{"compound": "SnGaAgS₄", "space_group": "I4̄, tetragonal", "method": "r2SCAN+rVV10", "vibrational entropy at 50 K [J/(mol K)]": 37.1, "vibrational entropy at 100 K [J/(mol K)]": 88.2, "vibrational entropy at 200 K [J/(mol K)]": 172.2, "vibrational entropy at 298 K [J/(mol K)]": 232.4, "vibrational entropy at 600 K [J/(mol K)]": 347.9, "vibrational entropy at 1000 K [J/(mol K)]": 435.4}